DFT results

BaTl2Se2O8 (R-3m, #166) by vdW-DF-cx -> hole conductivity effective mass (directional harmonic mean) 2.748 mₑ
Ga2SSe2 (I41md, #109) by DFT (r2SCAN) -> hole conductivity effective mass (directional harmonic mean) 0.450 mₑ, maximum zone-centre vibrational frequency of the computational cell 379.5 1/cm
Ga2Al4P3As3 (Pm, #6), biaxially strained by -0.5% in the (001) plane by DFT (r2SCAN) -> hole conductivity effective mass (directional harmonic mean) 0.266 mₑ, total energy per atom referenced to zero strain 0.622 meV atom⁻¹, average in-plane stress (tensile positive) -0.920 GPa
ordered In0.25Al0.75Sb0.25As0.75 (P3m1, #156), biaxially strained by -2% in the (0001) plane by DFT (PBEsol) -> hole conductivity effective mass (directional harmonic mean) 0.203 mₑ, total energy per atom referenced to zero strain 8.975 meV atom⁻¹, average in-plane stress (tensile positive) -2.857 GPa